Calculated properties

crystal  symmetry  system  method  remark  result  measured
LaPI  C2/m  -  r2SCAN+rVV10  -  energy above the ground-state hull 70 meV/atom; cohesive energy 4.63 eV atom⁻¹; crystallographic density D_x 4.66 g cm⁻³; energy of formation including the spin-orbit interaction -1.543 eV atom⁻¹  -
Pr₄Pd₁₀In₂₁  C2/m  -  DFT (r2SCAN)  -  CIE 1976 lightness 82; redness (a*) 0.00; colour coordinate b* 1; C* 1  -
glassy Hf₀.₅Si₀.₃La₀.₂O₁.₉  -  -  DFT (r2SCAN)  a learned potential made the glass  static dielectric constant 14.9  -
KSrBiHfO₆  F4̄3m  -  DFT (r2SCAN)  -  energy above the ground-state hull 22 meV/atom; cohesive energy 5.28 eV atom⁻¹; crystallographic density D_x 7.17 g cm⁻³; energy of formation including the spin-orbit interaction -2.399 eV atom⁻¹  -
Cd3CoCl8  R-3m  -  r2SCAN+U+rVV10  -  average cobalt spin moment with its induced spin polarisation included 3 Bohr magnetons  -
YbPd₂Si  -  (010) surface slab, about 10 Å thick, with Au for the outermost Pd  GAM  -  electronic density of states near the Fermi level (within about 0.2 eV) 0.404 states/eV per atom  -
BaMg₂Sn₂  P4/nmm  -  DFT (r2SCAN)  -  imaginary dielectric function ε_2 (interband only) at 0.5 eV 16; imaginary dielectric function ε_2 (interband only) at 0.75 eV 7.1; imaginary dielectric function ε_2 (interband only) at 1 eV 5.6; imaginary dielectric function ε_2 (interband only) at 1.25 eV 6.7; imaginary dielectric function ε_2 (interband only) at 1.5 eV 9.5; imaginary dielectric function ε_2 (interband only) at 2 eV 15  -
La3Cu3BiSb3  R3c  -  hybrid DFT (HSE06)  -  theoretical band-gap energy 0.52 eV  -
fluorite-type CeO₂(110) with a Ru(0001) overlayer  -  -  r2SCAN+rVV10 with HSE06 band edges  -  n-type SBH 0.83 eV  -
Cu₆SnWSe₈  F4̄3m  Mg_Cu defect  r2SCAN with HSE06 band edges  further charges may be stable  number of unpaired electrons per defect of charge +1 0.00; number of unpaired electrons per defect of charge 0 1  -
K₂VSbSe₂S₃(120)  Ama2  -  the study of adsorption in HSE06+D4 (starting from r2SCAN+rVV10's structures)  -  adsorption energy ΔE_H calculated with HSE06+D4 -0.19 eV  -
TiMoGaC  P-6m2  -  DFT (r2SCAN)  -  CIE 1976 lightness 74; redness (a*) 5; colour coordinate b* -2; C* 5  -
SrB₂S₄  R3̄  +2% biaxial strain in the (0001) plane  DFT (r2SCAN)  doubtful  electron effective mass 1.40 m₀  -
AlInN₂(100) [wurtzite (11-20)]/cubic CdS(110) stack  -  -  r2SCAN+rVV10  -  work of separation 1.16 J/m^2; d_min (film–substrate) 2.21 Å; interface dipole -0.336 eV  -
LiNO₃  R32  -  r2SCAN0  -  theoretical minimum vertical band gap 6.404 eV  -
Cr₂NiIr₉  P4/mmm  -  DFT (r2SCAN)  -  first-neighbor distance r(Cr–Ir) 2.65 Å; nearest-neighbour spacing d(Ir–Ir) 2.68 Å; first-neighbor distance r(Ni–Ir) 2.68 Å  -
Th7Rh3  P63mc  -  r2SCAN+rVV10  -  a-axis lattice constant 9.945 Å; lattice parameter c 6.266 Å  a = 10.02 Å (D10_2)
Sr₃InRhO₆  R3̄c  Hᵢ defect, in the growth that favours it most  r2SCAN with HSE06 band edges  -  defect formation energy of the +1 charge state for E_F at the valence band edge -0.19 eV; defect formation energy of the 0 charge state for E_F at the valence band edge 2.28 eV; defect formation energy of the -1 charge state for E_F at the valence band edge 4.32 eV  -
TaSi₂/Si(111) contact, with interfacial S  -  -  DFT (r2SCAN)  -  interface energy 1.47 J/m^2  -
β-Si3N4  P63/m  Mg on Si's site next to Mg on Si's site  DFT (r2SCAN)  the host may rearrange around Mg_Si–Mg_Si(-1)  E_b (Mg_Si′ + Mg_Si× -> (Mg_Si-Mg_Si)′, energy released on pairing) 0.50 eV  -
KCdPO₄  Cmcm  -  DFT (r2SCAN)  -  average Bader charge of K 0.85 e; average Bader charge of Cd 1.42 e; average Bader charge of P 3.85 e; average Bader charge of O -1.53 e  -
NiMnO₂F₂  P2/c  -  r2SCAN+U  -  T_N 59 K; T_ord (mean field) 122 K; Weiss temperature θ_W -34 K  -
glassy In₀.₈₈Si₀.₁₂O₁.₅₆  -  -  r2SCAN+rVV10  a learned potential made the glass  electronic dielectric constant 4.16; static dielectric constant 15.2  -
Cs₂ZnCoO₄  Fddd  -  r2SCAN+U  -  electron effective mass 26.00 m₀  -